DFT results

crystal & symmetry & functional & result \\
\hline
cubic Cs2RbScBr6 & Fm-3m, #225 & r2SCAN+rVV10 & unit-cell volume 1558 Å³; number of formula units Z 4; volume per atom 38.94 Å³ \\
BaRh2Mg3 & P6/mmm & DFT-r2SCAN & unit-cell volume (Z = 1) 132.4 Å³ \\
orthorhombic SnSi2O6 & C222, #21 & DFT-PBE & unit-cell volume 297.5 Å³; number of atoms in the cell 18 \\
orthorhombic InGaAsP & Pmm2, #25 & DFT (LDA) & unit-cell volume 93.92 Å³; number of formula units Z 1 \\
monoclinic Sc2SnGeO7 & Cm, #8 & DFT-PBEsol & unit-cell volume 292.2 Å³; number of atoms in the cell 22 \\
monoclinic NaSbS2 & C2/c, #15 & DFT-HSE06 & unit-cell volume (16 atoms) 394.6 Å³; volume per atom 24.66 Å³ \\
hexagonal BaMgSe2 & P6_3/mmc, #194 & SCAN & unit-cell volume 218.7 Å³; number of atoms in the cell 8 \\
monoclinic YCI & C2/m, #12 & rev-vdW-DF2 & unit-cell volume 292.3 Å³; number of formula units Z 4; volume per atom 24.36 Å³ \\
Pb3LaTiNb3O14 & P1 & DFT-r2SCAN & unit-cell volume (22 atoms) 305.6 Å³ \\
tetragonal RuPtNi4Si6 & I-42m, #121 & PET-OMat-S (machine-learned potential) & unit-cell volume 329.6 Å³; number of formula units Z 2 \\
tetragonal Ti2W & I4/mmm, #139 & DFT-HSE06 & unit-cell volume (6 atoms) 99.95 Å³ \\
tetragonal AgCu5 & P4/mmm, #123 & MACE-MPA-0 (machine-learned potential) & unit-cell volume 78.46 Å³; number of atoms in the cell 6 \\
monoclinic Rb2BaSnTe4 & P2_1/c, #14 & r2SCAN+rVV10 & unit-cell volume 1337 Å³; number of atoms in the cell 32 \\
tetragonal NaFeS2 & I-42d, #122 & DFT-HSE06 & unit-cell volume 373.8 Å³; number of atoms in the cell 16 \\
hexagonal AuPd4In3 & P-6m2, #187 & PET-OMat-S (machine-learned potential) & unit-cell volume (8 atoms) 155.5 Å³; volume per atom 19.44 Å³ \\
hexagonal B2NP & P-6m2, #187 & DFT (LDA) & unit-cell volume (Z = 1) 46.94 Å³; volume per atom 11.73 Å³ \\
monoclinic In5P2As3 & C2, #5 & DFT-PBEsol & unit-cell volume 540.7 Å³; number of formula units Z 2; volume per atom 27.03 Å³ \\
tetragonal Ni2IrPt2 & I4mm, #107 & DFT-r2SCAN & unit-cell volume 133.3 Å³; number of formula units Z 2 \\
FeNi2Cu & P4/mmm & TM & unit-cell volume 43.47 Å³; number of atoms in the cell 4; volume per atom 10.87 Å³ \\
LuI2 & Fm-3m & DFT-r2SCAN & unit-cell volume 411.9 Å³; number of atoms in the cell 12 \\
rhombohedral Co4Pd3Pt & R-3m, #166 & DFT-r2SCAN & unit-cell volume (hexagonal axes, Z = 3) 316.1 Å³; volume per atom 13.17 Å³ \\
orthorhombic Mo6Ag & Fmmm, #69 & EAM (force field) & unit-cell volume (28 atoms) 447.4 Å³ \\
niningerite (MgS) & - & DFT-PBEsol & unit-cell volume 139.0 Å³; number of atoms in the cell 8 \\
D03 Fe3Ga & Fm-3m, #225 & DFT-r2SCAN & unit-cell volume 194.6 Å³; number of formula units Z 4; volume per atom 12.16 Å³ \\
tetragonal Rb2WBr2I4 & I4/mmm, #139 & DFT-PBEsol & unit-cell volume 646.9 Å³; number of atoms in the cell 18; volume per atom 35.94 Å³ \\
triclinic KSiNH4F14 & P1, #1 & DFT-r2SCAN & unit-cell volume 262.3 Å³; number of atoms in the cell 21 \\
3C-Ag & - & SCC-DFTB (tight binding) & unit-cell volume (4 atoms) 77.06 Å³; volume per atom 19.27 Å³ \\
Rb3LuCl6 & R-3 & DFT-PBEsol & unit-cell volume (hexagonal axes) 1014 Å³; number of atoms in the cell 30 \\
HfZrAsN & R3m & DFT-PBEsol & unit-cell volume (hexagonal axes, Z = 3) 182.2 Å³ \\
cubic PtCu3H & Pm-3m, #221 & DFT-r2SCAN & unit-cell volume 52.20 Å³; number of formula units Z 1 \\
tetragonal Zr2IrPd3Si4 & P-4m2, #115 & SG4 & unit-cell volume 155.9 Å³; number of atoms in the cell 10 \\
monoclinic Zr2TiSe6 & C2/m, #12 & HSE06+D3 & unit-cell volume 445.4 Å³; number of atoms in the cell 18; volume per atom 24.74 Å³ \\